Compound & Symmetry & Functional & Result \\
\hline
rhombohedral Ti3MoC4 & R-3m & DFT-PBEsol & unit cell volume (hexagonal axes) 238.4 Å³; number of formula units Z 3; volume per atom 9.932 Å³ \\
Ga3BP3Sb & Amm2 & DFT-HSE06 & unit cell volume 319.2 Å³; number of formula units Z 2 \\
triclinic PtTiF7 & P1 & r2SCAN+rVV10 & cell volume (Z = 4) 479.9 Å³ \\
orthorhombic MoNi5 & Cmmm & r2SCAN+rVV10 & volume of the conventional unit cell (12 atoms) 133.1 Å³; volume per atom 11.09 Å³ \\
BaTi2Bi2 & I4/mmm & DFT-PBEsol & conventional cell volume 276.2 Å³; number of atoms in the cell 10; volume per atom 27.62 Å³ \\
rhombohedral Co2Si3Te3 & R-3 & DFT-r2SCAN & cell volume (hexagonal axes, Z = 12) 1869 Å³; volume per atom 19.47 Å³ \\
Ca(OH)I & P3m1 & r2SCAN+rVV10 & cell volume V 76.48 Å³; number of formula units Z 1 \\
orthorhombic Pd8AgAl2 & Immm & DFT-r2SCAN & volume of the unit cell 334.2 Å³; number of atoms in the cell 22 \\
CrPd2Ag & P4/mmm & DFT-PBEsol & volume of the unit cell (Z = 1) 59.13 Å³ \\
tetragonal BaCa3Se4 & P4/mmm & r2SCAN+rVV10 & unit cell volume 230.3 Å³; number of formula units Z 1; volume per atom 28.79 Å³ \\
LaYGaGe & C2 & DFT-r2SCAN & unit cell volume (8 atoms) 203.7 Å³; volume per atom 25.46 Å³ \\
monoclinic LaPd3N2I2 & Cc & DFT-PBE & volume of the conventional unit cell 775.9 Å³; number of atoms in the cell 32; volume per atom 24.25 Å³ \\
Cd2Mg2STe3 & Amm2 & PET-MAD-S 1.6 (machine-learned potential) & unit cell volume 504.7 Å³; number of formula units Z 2 \\
monoclinic SrZr(PO4)2 & C2/m & DFT-r2SCAN & cell volume (24 atoms) 335.5 Å³ \\
rhombohedral Al4PAs2Sb & R3m & SCAN & cell volume (hexagonal axes) 569.2 Å³; number of formula units Z 3; volume per atom 23.72 Å³ \\
trigonal MgCdHg4Te6 & P3m1 & DFT-PBEsol & conventional cell volume 411.3 Å³; number of atoms in the cell 12 \\
orthorhombic PbAsO2I & Cmcm & rSCAN & unit cell volume 416.1 Å³; number of formula units Z 4 \\
IrNiCu2 & C2/m & PET-OMat-S (machine-learned potential) & volume of the conventional unit cell 98.70 Å³; number of formula units Z 2; volume per atom 12.34 Å³ \\
K2MgH4 & I4/mmm & DFT-r2SCAN & volume of the conventional unit cell (14 atoms) 217.6 Å³; volume per atom 15.54 Å³ \\
cubic Mn7Si & Fm-3m & PET-OMat-S (machine-learned potential) & cell volume V (Z = 4) 371.8 Å³ \\
monoclinic Pb3SnTeSSe2 & C2/m & DFT-PBEsol & unit cell volume 907.9 Å³; number of formula units Z 4 \\
In2Pd3Zn & P4/mmm & MS-B86bl & unit cell volume 97.55 Å³; number of formula units Z 1 \\
monoclinic In3GaN4 & Pm & DFT-PBE & unit-cell volume 118.9 Å³; number of formula units Z 1 \\
triclinic Th2Si(P2O7)3 & P-1 & DFT-r2SCAN & unit-cell volume (30 atoms) 428.7 Å³; volume per atom 14.29 Å³ \\